Simulation summary

KMo2Br5F2 in C2
functional: DFT (r2SCAN)
computed electronic band gap: 2.37 eV

ordered BaSe0.5S0.5 in P4/mmm
functional: DFT (LDA)
computed electronic band gap: 1.79 eV

cubic perovskite BaNbO3
functional: DFT (r2SCAN)
mean imaginary relative permittivity ε″ due to interband transitions in the 800–2500 nm range: 0.2
average C_abs/V of a small sphere in water (λ = 700–1350 nm): 52.4 μm² per μm³
average C_abs/V of a small sphere in water (λ = 400–700 nm): 7.8 μm² per μm³

WTaC2 in Imm2
functional: DFT-PBEsol
electron-phonon coupling parameter: 0.622
mean free path of electrons at 300 K: 3.628 nm

KAuO2 in Pmmm
functional: r²SCANh
ΔEf: -0.87 eV atom⁻¹

PdReCl6 in P-31c
functional: hybrid DFT (HSE06)
electronic band gap at the HSE06 level: 2.59 eV

fcc Al
functional: DFT-PBEsol
elastic stiffness c44: 38.77 GPa
Hill-averaged Poisson ratio: 0.317
longitudinal sound velocity vl (polycrystalline): 6.830 km/s
vt (polycrystal): 3.537 km/s
θD from the mean sound velocity: 466.0 K
observed: C44 = 28 GPa (single crystal, 300 K), Poisson's ratio = 0.34 (face-centered cubic), longitudinal speed of sound = 6374 m/s (293 K), transverse speed of sound = 3.111 km/s (298 K, quasi-isotropic), Debye temperature = 398 K (calorimetric, fitted to heat capacity curve)

BiGeS4Sb, ultrathin sheet, bilayer, one layer rotated by 180°, S over deeper-lying S
functional: rev-vdW-DF2
binding energy per unit area between the two layers: 0.326 J m⁻²

Ba2GeI6 in P-3
functional: hybrid DFT (HSE06)
computed smallest valence-to-conduction band separation at the same k-point: 3.39 eV

trogtalite (CoSe2)
functional: DFT-PBE
density of states N(E) averaged over approximately EF ± 0.4 eV: 0.754 states/eV per atom

Ge2LiN3 in Cmc21
functional: hybrid DFT (HSE06)
computed smallest valence-to-conduction band separation at the same k-point: 2.97 eV

Cd3K2Tl in R-3m
functional: DFT (r2SCAN)
net magnetization: 0.00 μB per atom

hexagonal ReB2 in P63/mmc
functional: DFT (r2SCAN)
density of states N(E) averaged over approximately EF ± 0.2 eV: 0.202 states/eV per atom

Al3In2N6Sc in P3m1, neutral aluminum monovacancy (site 1 of 3), 36-atom cell, chemical potentials of the pure elements
functional: MACE-MPA-0 (machine-learned potential)
formation energy: 8.61 eV

orthorhombic BaF2
functional: PBE0
ΔEf: -4.03 eV atom⁻¹
observed: BaF2 (Fm-3m): formation enthalpy = -1207.1 kJ/mol, or -4.1703 eV/atom (298 K)

Br4KNbO in C2, spin-paired calculation
functional: r²SCAN+rVV10
ΔEf: -1.71 eV atom⁻¹